Computed values

r2SCAN+rVV10 gives 2H-tungsten telluride in P63/mmc a volume of the conventional unit cell (Z = 2) of 154.1 Å³.